First-principles data

Calculations on Tl3Ce3HfS8 in R-3m with r²SCAN+rVV10 shifted to the HSE06 gap yield a long-wavelength refractive index of 2.37, an electronic contribution to the dielectric constant of 5.64, a real part of the complex refractive index at 589 nm of 2.52, a Δn(λ → ∞) of 0.008, a birefringence at 589 nm of 0.049 and a direct absorption onset at α = 1 μm⁻¹ of 2.10 eV.
With r²SCAN shifted to the HSE06 gap, we obtain for La2ThS5 in Pnma a long-wavelength refractive index of 2.63, an electronic contribution to the dielectric constant of 6.92, a real part of the complex refractive index at 589 nm of 2.81, a Δn(λ → ∞) of 0.030, a birefringence at 589 nm of 0.032 and a direct absorption onset at α = 1 μm⁻¹ of 2.94 eV.